Simulation summary

crystal & symmetry & method & remark & result \\
\hline
cubic Sc2O3 & Ia-3 & rigid-ion Morse (force field) & - & cell volume (Z = 16) 963.1 Å³ \\
BaSrTi2O6 & R3m & DFT-PBEsol & - & cell volume (hexagonal axes, 30 atoms) 370.5 Å³ \\
Ta6V2Pd & Immm & DFT (r2SCAN) & - & cell volume (18 atoms) 299.6 Å³; volume per atom 16.65 Å³ \\
beta-gallium sesquiselenide & Cc, no. 9 & DFT (LDA) & - & cell volume (20 atoms) 469.8 Å³ \\
Zr4RhIn & P4/mmm & vdW-DF3-opt2 & - & cell volume (Z = 1) 124.6 Å³; volume per atom 20.77 Å³ \\
N$_{4}$NbTi$_{3}$ & Cmmm, no. 65 & DFT (r2SCAN) & - & cell volume 156.8 Å³; number of atoms in the cell 16 \\
MgHg3Te4 & I-42m & DFT (r2SCAN) & - & cell volume 561.3 Å³; number of atoms in the cell 16; volume per atom 35.08 Å³ \\
CaGaRh$_{2}$Si & I4mm, no. 107 & PET-OMat-S (machine-learned potential) & - & cell volume 178.0 Å³; number of atoms in the cell 10 \\
IrPdGe & P4/nmm & DFT-PBEsol & - & cell volume 92.48 Å³; number of formula units Z 2; volume per atom 15.41 Å³ \\
NiOZr$_{3}$ & Cmcm, no. 63 & MACE-MPA-0 (machine-learned potential) & - & cell volume (Z = 4) 330.5 Å³ \\
Ni$_{2}$PdSc$_{3}$ & P4/mmm, no. 123 & DFT (r2SCAN) & - & cell volume (6 atoms) 98.05 Å³ \\
CuGa₂AsSe₂ & Cmc2₁, no. 36 & DFT (r2SCAN) & - & cell volume 539.5 Å³; number of atoms in the cell 24 \\
H$_{3}$PdRb & P6$_{3}$/mmc, no. 194 & DFT (r2SCAN) & - & cell volume 162.4 Å³; number of formula units Z 2 \\
Ir$_{2}$ZnZr & P4/mmm, no. 123 & DFT-PBEsol & - & cell volume (Z = 1) 60.93 Å³; volume per atom 15.23 Å³ \\
Ba$_{2}$MnO$_{6}$Pu & Fm$\bar{3}$m, no. 225 & r2SCAN+U & - & cell volume (40 atoms) 568.4 Å³ \\
Li$_{2}$O$_{8}$TaTi$_{3}$ & P4$_{3}$32, no. 212 & DFT (r2SCAN) & - & cell volume (56 atoms) 608.6 Å³ \\
BiO$_{2}$PSe$_{2}$ & Cmmm, no. 65 & DFT-PBE & - & cell volume (Z = 2) 235.4 Å³ \\
C15 PrPt$_{2}$ & - & DFT (r2SCAN) & - & cell volume (24 atoms) 472.6 Å³; volume per atom 19.69 Å³ \\
ClHORb$_{2}$ & P2$_{1}$/m, no. 11 & HSEsol & - & cell volume (Z = 2) 234.4 Å³ \\
Cd$_{5}$Ga$_{5}$N$_{8}$Zr$_{16}$ & R3m, no. 160 & DFT (r2SCAN) & - & cell volume (hexagonal axes, Z = 6) 3450 Å³ \\
germanium-I & - & GFN1-xTB (tight binding) & - & cell volume 195.0 Å³; number of atoms in the cell 8; volume per atom 24.38 Å³ \\
Sr2ScRuO6 & Fm-3m & DFT (LDA) & not the ground state; doubtful & cell volume 486.9 Å³; number of formula units Z 4 \\
ZrNbC2 & P-3m1 & vdW-DF-cx & - & cell volume 143.3 Å³; number of formula units Z 3; volume per atom 11.94 Å³ \\
RaSr3Ti4O12 & P4/mmm & DFT (r2SCAN) & - & cell volume (Z = 1) 245.4 Å³ \\
AuP3O8 & C2/m & SCAN+rVV10 & - & cell volume 298.1 Å³; number of formula units Z 2 \\
GeTe$_{4}$Zr & Cmc2$_{1}$, no. 36 & r2SCAN+D3(BJ) & - & cell volume 715.7 Å³; number of formula units Z 4 \\
FeO$_{5}$ScSr$_{2}$ & Cmc2$_{1}$, no. 36 & r2SCAN+U & - & cell volume 482.0 Å³; number of formula units Z 4; volume per atom 13.39 Å³ \\
naquite (iron monosilicide) & - & MACE-MPA-0 (machine-learned potential) & - & cell volume (Z = 4) 85.97 Å³; volume per atom 10.75 Å³ \\
Br$_{6}$DyK$_{2}$Li & R3, no. 146 & r2SCAN+rVV10 & - & cell volume (hexagonal axes) 990.9 Å³; number of atoms in the cell 30; volume per atom 33.03 Å³ \\
AuC$_{2}$SnTi$_{4}$ & P$\bar{6}$m2, no. 187 & PET-OMAD-S (machine-learned potential) & - & cell volume (8 atoms) 112.0 Å³ \\
In5Ge & P2/m & DFT (r2SCAN) & - & cell volume 151.4 Å³; number of atoms in the cell 6 \\
MnO$_{5}$Sr$_{4}$ & Cmcm, no. 63 & DFT (r2SCAN) & - & cell volume (Z = 4) 649.6 Å³ \\